Computed values

tetragonal La2Pd3CuGa4 (P-4m2), -2.4% uniaxial strain along [100]
functional: DFT (r2SCAN)
average volume per atom: 19.2 Å³/atom

double perovskite barium magnesium tungstate (Fm-3m), Ba monovacancy (VBa), in the growth that favours it most
functional: r²SCAN with HSE06 band edges
remark: further charges may be stable
formation energy in the +2 charge state with the Fermi level at the valence band maximum: 2.60 eV
formation energy in the +1 charge state with the Fermi level at the valence band maximum: 3.39 eV
formation energy in the 0 charge state with the Fermi level at the valence band maximum: 4.49 eV
formation energy in the -1 charge state with the Fermi level at the valence band maximum: 4.74 eV
formation energy in the -2 charge state with the Fermi level at the valence band maximum: 5.82 eV

C12H8Ag2FeN8 (C2/c)
functional: r²SCAN+rVV10
nearest-neighbour bond length d(C–H): 1.08 Å
nearest-neighbour bond length d(C–N): 1.16 Å
nearest-neighbour bond length d(Fe–N): 1.89 Å
nearest-neighbour bond length d(Ag–C): 2.05 Å

cubic AlSb (110)/orthorhombic CaSnO3 (100) interface
functional: r²SCAN+rVV10 with HSE06 band edges
barrier height for holes going from the film to the substrate: 2.49 eV
barrier height for electrons going from the substrate to the film: -0.17 eV

trigonal Ba2SrO3 (P-3m1)
functional: DFT-PBEsol
lowest q = 0 optical phonon frequency ν_opt (minus sign if imaginary): 56.04 cm^-1
ε_∞ (isotropic average): 4.184
Tr(κ_L)/3 at room temperature: 2.387 W/m·K
in-plane (⊥ c) lattice thermal conductivity at room temperature: 2.370 W/m·K
κ_L,c(300 K): 2.420 W/m·K
Tr(κ_L)/3 at room temperature with zero isotopic mass variance: 2.390 W/m·K

monoclinic KCa2MnCl8 (P2/m)
functional: r²SCAN+U+rVV10 shifted to the HSE06 gap
static refractive index n(0): 1.76
high-frequency dielectric constant: 3.11
RI at 589 nm: 1.89
static electronic birefringence: 0.149
refractive-index anisotropy at 589 nm: 0.306
threshold energy for direct absorption of 1 per micrometer: 2.19 eV

cubic hafnium vanadate (Pa-3)
functional: DFT (r2SCAN)
distance to the convex hull: 0.0 meV atom⁻¹
E_coh: 6.48 eV/atom
ρ_calc: 3.73 g/cm³
formation energy E_f calculated with spin–orbit coupling (SOC): -2.915 eV/atom

triclinic C14H10F3NO (P-1)
functional: r²SCAN+rVV10
distance to the convex hull: 246 meV atom⁻¹
E_coh: 5.22 eV/atom
ρ_calc: 1.65 g/cm³